{"formula": "karrooite (Ti₂MgO₅)", "xc": "DFT (r2SCAN)", "r2SCAN Boltzmann-transport lattice thermal conductivity κl along the best-conducting direction at 300 K [W/(m K)]": 10.86}
{"formula": "Ga₂Bi₂BaO₇", "sg": "#5", "xc": "DFT (r2SCAN)", "specific heat capacity at constant volume cV (T = 298 K) [kJ/(kg K)]": 0.297}
{"formula": "C12H6N2S3", "sg": "P-1", "xc": "r2SCAN+rVV10", "splitting of the top two valence bands [eV]": 0.08}
{"formula": "In₂Ag₂Mg₂La", "sg": "#166", "xc": "DFT (r2SCAN)", "formation energy per atom [eV atom⁻¹]": -0.3}
{"formula": "chalcopyrite GaCuTe₂", "sg": "#122", "case": "N_{Te}, in the growth limit that most favours this defect", "xc": "r2SCAN+rVV10 with HSE06 band edges", "formation energy ΔEf with the Fermi level at the center of the bandgap [eV]": 2.00}
{"formula": "crystalline Ti₃ZrC₄ in contact with a-HfO₂, with 4.5 interfacial O atoms per nm²", "xc": "DFT (r2SCAN)", "remark": "a learned potential made the glass", "electrode work function (WF) after interface cleavage [eV]": 4.820}
{"formula": "ZrHf₂Sb", "sg": "#63", "xc": "DFT (r2SCAN)", "incompressibility [GPa]": 113}
{"formula": "K₂N₄O₃", "sg": "#26", "xc": "DD-RSH-CAM", "computed Eg [eV]": 5.9}
{"formula": "Y₃KF₁₀", "sg": "#225", "case": "Ba_{K}, in the growth limit that most favours this defect", "xc": "r2SCAN with HSE06 band edges", "formation energy at the VBM for charge state +1 [eV]": -7.44, "formation energy at the VBM for charge state -1 [eV]": 8.57}
{"formula": "InSbS", "sg": "#12", "case": "Se_{S}, in the growth limit that most favours this defect", "xc": "r2SCAN+rVV10 with HSE06 band edges", "formation energy ΔEf with the Fermi level at the center of the bandgap [eV]": -0.08}
{"formula": "rhombohedral AlLaO₃", "sg": "#167", "case": "Si_{Al}-V_{La} complex", "xc": "hybrid DFT (HSE06)", "remark": "the host may rearrange around Si_Al–v_La(0)", "E_bind for neutral defects (positive = bound) [eV]": 5.01}
{"formula": "Ba2PdRhO6", "sg": "C2/m", "xc": "hybrid DFT (HSE06)", "computed smallest direct band-gap energy Eg,dir [eV]": 0.79}
{"formula": "KAlVF6", "sg": "Imma", "xc": "r2SCAN+U", "computed Eg [eV]": 2.6}
{"formula": "C₆Br₄O₆Ru₂", "sg": "#12", "xc": "optB88-vdW", "computed Eg [eV]": 2.3}
{"formula": "AsSeCl", "sg": "C2/m", "case": "at 3 GPa", "xc": "PET-MAD-S 1.6+D3(BJ) (machine-learned potential)", "minimum optical phonon frequency ω_min at the Γ point (imaginary modes negative) [cm^-1]": 59.34}
{"formula": "PtSrTeO₆", "sg": "#149", "xc": "DFT (r2SCAN)", "largest component of the Pockels tensor [pm/V]": 0.46, "maximum electro-optic figure of merit n³r [pm/V]": 4.40, "maximum electro-optic figure of merit n³r/ε (ε along the field) [pm/V]": 0.45}
{"formula": "WNbB₃ (131)", "sg": "#63", "case": "outermost layer B, subsurface B and W", "xc": "DFT (r2SCAN)", "change in distance of the outermost B atoms from the slab midplane on relaxation [Å]": -0.06}
{"formula": "NaBaLaBr6", "sg": "P-31c", "xc": "hybrid DFT (HSE06)", "computed smallest direct band-gap energy Eg,dir [eV]": 5.67, "computed SOC-corrected band gap [eV]": 5.49, "computed smallest direct gap including spin–orbit coupling (SOC) [eV]": 5.60}
{"formula": "NiZr", "sg": "P21/m", "xc": "DFT (PBEsol)", "average nearest-neighbor distance around Zr (CN = 7) [Å]": 2.684}
{"formula": "Al₂GaPdSc₄", "sg": "#166", "xc": "DFT (r2SCAN)", "real part of the dielectric function at 633 nm": 2.4, "imaginary dielectric function ε2(633 nm)": 18}
{"formula": "melt-quenched amorphous Ta₂O₅-BaO-TiO₂-GeO₂ (molar ratio 25:38.7:21.2:15)", "xc": "r2SCAN+rVV10", "remark": "a learned potential made the glass; this method failed its lab check; its conductivities tend to be low", "600 K thermal conductivity by the Allen-Feldman (AF) method [W/(m K)]": 0.646}
{"formula": "Sn₃Rh₄MgSr₂", "sg": "#115", "xc": "DFT (r2SCAN)", "density of states at the Fermi level [per eV per atom]": 0.43}
{"formula": "NiPd₂CoFe₄", "sg": "#139", "xc": "DFT-LDA", "orbital magnetic moment μL of the most magnetic species [Bohr magnetons]": 0.063, "ν (Hill average)": 0.305, "speed of sound (longitudinal, polycrystalline) [km s⁻¹]": 5.841, "transverse elastic wave velocity in the polycrystal [km s⁻¹]": 3.092, "ΘD (elastic) [K]": 454.8}
{"formula": "KHgBiBr3Cl3", "sg": "P1", "xc": "DFT (PBEsol)", "remark": "doubtful: it relaxed to a cell whose proportions differ from the given one's by over 8%", "atomic volume [Å³/atom]": 34}